Task: estimate the r2SCAN result for Sr2Ir4SbAs3 in P-4m2.
Answer: width of the photon-energy range with hyperbolic dispersion 0.00 eV and average interband ε₂ between 800 and 2500 nm 30

Task: estimate the r2SCAN result for Li2PaS3 in C2/m.
Answer: cell volume per atom 20.6 Å³/atom

Task: estimate the r²SCAN+U result for AlMn3RbO8 in Cm.
Answer: mean-field ordering temperature 108 K, total magnon bandwidth W_mag 36 meV and slowest magnon speed 0.78 km s⁻¹

Task: estimate the r²SCAN+rVV10 result for Hf2Te3Se in P-3m1.
Answer: solar absorptance of an opaque sample 60 %, T_lum (film thickness 10 nm) 41 %, width of the photon-energy range with hyperbolic dispersion 0.00 eV and average interband ε₂ between 800 and 2500 nm 8.5